* AgAu5 (P2/m): DFT-LDA density of states within about 0.4 eV of the Fermi energy 0.286 states/eV per atom
* non-crystalline silicon tellurium oxide (Si0.74Te0.26O2): r2SCAN+rVV10 (remark: a learned potential made the glass) Cahill-Pohl lower limit to the thermal conductivity at 300 K 0.86 W/m·K, Cahill-Pohl minimum thermal conductivity at high temperature 0.94 W/m·K, longitudinal acoustic velocity 4.60 km/s, shear-wave velocity VS 2.73 km/s